DFT results

Compound & Space group & System & Functional & Result \\
\hline
scheelite-type LaAsO$_{4}$ & - & T/K = 600 & r²SCAN & cubic forces at classical thermal displacements percent of harmonic 21; four phonon percent of heat carrying phonons scattering 7; tunnelling percent of conductivity 12 \\
orthorhombic RbDy$_{2}$CuSe$_{4}$ (rubidium dysprosium copper selenide) & Cmcm, no. 63 & T/K = 300 & r²SCAN+rVV10 & cubic forces at classical thermal displacements percent of harmonic 21; four phonon percent of heat carrying phonons scattering 12; tunnelling percent of conductivity 7 \\
orthorhombic GeSbS & Pnna, no. 52 & T/K = 600 & r²SCAN+rVV10 & cubic forces at classical thermal displacements percent of harmonic 23; four phonon percent of heat carrying phonons scattering 21; tunnelling percent of conductivity 10 \\
orthorhombic Ba$_{3}$AlS$_{4}$Cl & Pnma, no. 62 & T/K = 300 & r²SCAN+rVV10 & cubic forces at classical thermal displacements percent of harmonic 19; four phonon percent of heat carrying phonons scattering 9; tunnelling percent of conductivity 22 \\
BaLa2Sc2O7 & P42/mnm & at 300 K & r²SCAN & cubic forces at classical thermal displacements percent of harmonic 14; four phonon percent of heat carrying phonons scattering 5; tunnelling percent of conductivity 23 \\
monoclinic Sr$_{5}$CaO$_{6}$ (strontium calcium oxide) & C2/m, no. 12 & T/K = 600 & r²SCAN & cubic forces at classical thermal displacements percent of harmonic 21; four phonon percent of heat carrying phonons scattering 14 \\
monoclinic Gd$_{2}$Ti$_{4}$O$_{11}$ (gadolinium titanium oxide) & C2/c, no. 15 & T/K = 300 & r²SCAN & cubic forces at classical thermal displacements percent of harmonic 14; four phonon percent of heat carrying phonons scattering 10; tunnelling percent of conductivity 22 \\
L12 Cu$_{3}$Au & Pm-3m, no. 221 & T/K = 300 & r²SCAN & cubic forces at classical thermal displacements percent of harmonic 20; four phonon percent of heat carrying phonons scattering 10; tunnelling percent of conductivity 4 \\